Calculated properties

| Crystal | Space group | Method | Remark | Magnetic moment [μB per formula unit] |
|---|---|---|---|---|
| Ca3F12Na2V2 | Cm | r2SCAN+U | - | 0.00 |
| CeGeHHf | P4/nmm | DFT (PBE) | - | 0.00 |
| BaHfWO6 | Pc | DFT (r2SCAN) | - | 0.00 |
| Fe4IrRhSi2 | P-4m2 | DFT (PBEsol) | another spin order may be lower | 9.47 |
| CrO6ScTi2 | R3 | DFT (PBEsol) | doubtful; another spin order may be lower | 1.03 |
| O6Os2Sr | Pmma | DFT (r2SCAN) | - | 0.00 |
| Ni3Sn-type Pt3U | - | DFT (r2SCAN) | - | 1.9 |
| Ge2Ni2Pd3SiV | Pm | revTPSS | another spin order may be lower | 1.61 |